First-principles data

## Mg3Zn7Al2 (space group R-3m, #166)
r²SCAN results
real dielectric function ε1(633 nm): -27
absorptive part ε2 of the complex permittivity for 633 nm light: 29

## Ti2Ru3Al (space group P4/mmm, #123), +1.2% biaxial strain in the (001) plane
PBEsol results
V/N: 14.0 Å³ per atom

## In3Al2PSb4 (space group R3m, #160)
r²SCAN results
cell parameter a: 4.436 Å
c lattice constant: 54.30 Å
calculated density: 4.933 g/cm3
nearest-neighbor distance averaged over all atoms: 2.645 Å

## PuS2O9 (space group P-1, #2)
r²SCAN results
magnetization M: 0.00 μB/atom

## BaZrTeO6 (space group P-31c)
r²SCAN results
magnitude of the O quadrupole coupling constant: 6.10 MHz
highest zero-field quadrupole resonance frequency of the O nuclei: 1.82 MHz

## ScNbSb (space group Pnma, #62)
r²SCAN results
formation energy per atom: -0.68 eV per atom

## Ca2MnTaO6 (space group P-1)
r²SCAN+U results
energy above the ground-state hull: 21 meV per atom
calculated density: 5.80 g/cm3
spin-orbit-corrected formation energy per atom: -3.071 eV per atom
measured: CaMn0.5Ta0.5O3 (alloy, orthorhombic perovskite, Pnma): density = 5.811 g/cm³ (X-ray density)

## MgCd2O3 (space group Cc, #9)
r²SCAN results
pressure derivative of the highest mode frequency: 9.6 cm-1/GPa
Gruneisen parameter of the highest phonon mode: 2.03
minimum mode Grüneisen parameter for frequencies at or above 50 cm-1: -2.8
elastic bulk modulus: 112 GPa

## Sb2CNS3F11 (space group P-1, #2)
r²SCAN+rVV10 results
⟨q_Bader⟩(Sb): 3.39 e
⟨q_Bader⟩(C): 0.65 e
⟨q_Bader⟩(N): -1.37 e
⟨q_Bader⟩(S): 0.57 e
⟨q_Bader⟩(F): -0.70 e

## MoFe2Ge3 (space group Pmc21, #26)
r²SCAN results
⟨q_Bader⟩(Mo): 0.41 e
⟨q_Bader⟩(Fe): 0.20 e
⟨q_Bader⟩(Ge): -0.27 e

## Li4Lu2O5 (space group Cmmm, #65)
r²SCAN results
electron effective mass mn* (density of states): 0.67 m₀
effective conduction band density of states (300 K): 1.4e+19 cm⁻³
energy separation to the next conduction band: 1.59 eV
valence-band hole effective mass: 0.92 m₀
density of states effective mass of holes: 2.0 m₀
effective DOS Nv (T = 300 K): 7e+19 cm⁻³

## Sr5Ca2Sn3N2 (space group Cmmm)
r²SCAN results
volume-normalised absorption cross-section of a small spherical particle in water over 400–700 nm: 14 μm²/μm³
volume-normalised absorption cross-section of a small spherical particle in water over 700–1350 nm: 4.2 μm²/μm³

## MgCoMnO4 (space group P2/m, #10)
r²SCAN+U results
magnitude of the Co quadrupole coupling constant: 104 MHz
highest zero-field quadrupole resonance frequency of the Co nuclei: 21.7 MHz
Mn-site Vzz: 2.21 ×10²¹ V/m²
asymmetry parameter η of the Mn EFG tensor: 0.73
magnitude of the Mn quadrupole coupling constant: 17.6 MHz
highest zero-field quadrupole resonance frequency of the Mn nuclei: 4.87 MHz

## Cs2O2 (space group Immm)
HSE06 results
calculated direct gap Eg^dir: 3.28 eV
calculated Eg^SOC: 3.22 eV

## LaPt2In2 (space group I4/mmm, #139)
r²SCAN results
elastic constant C11: 120 GPa
elastic constant C12: 99.5 GPa
elastic constant C13: 103 GPa
elastic constant C33: 150 GPa
elastic constant C44: 19.7 GPa
elastic constant C66: 23.9 GPa

## Ca3TeSe2 (space group P-3m1, #164)
r²SCAN+SOC results
Seebeck coefficient at zero doping and T = 900 K: -380 μV K⁻¹

## Ca2SnGe2 (space group P4/mbm, #127)
r²SCAN results
formation energy per atom: -0.62 eV per atom

## GdBi3V4O16 (space group C222, #21)
r²SCAN results
electron effective mass along the a axis: 0.83 m₀
me*[010]: 6.9 m₀

## MnSc2TiO6 (space group R3, #146)
r²SCAN+U results
V/N: 11.3 Å³ per atom

## BiCr(SeO3)3 (space group P212121, #19)
r²SCAN+U results
energy above the ground-state hull: 0.0 meV per atom
calculated density: 5.11 g/cm3
spin-orbit-corrected formation energy per atom: -1.261 eV per atom

## Co2HfNb4Se12 (space group C2/m, #12)
r²SCAN+rVV10 results
D(EF) with spin-orbit interaction: 0.17 per eV per atom

## TbZn12 (space group I4/mmm)
r²SCAN results
Tb 5d projected DOS at the Fermi level (states/eV per Tb atom): 0.52
Zn 3d projected DOS at the Fermi level (states/eV per Zn atom): 0.005

## Y6Si5 (space group Ibam, #72)
r²SCAN results
distance between the nearest yttrium and silicon atoms: 2.74 Å

## AlB4N5 (space group I-4m2), -2% uniaxial strain along [110]
LDA results
calculated band-gap energy: 2.99 eV